Task: estimate the HSE06 result for rhombohedral ZrSnO3 in R-3.
Answer: total magnetic moment 0.00 μB per formula unit